Simulation summary

Co1 Li4 O6 Sb1 in C2, monoclinic / r2SCAN+rVV10 / quadrupole coupling of ¹²¹Sb: 1.50 mm/s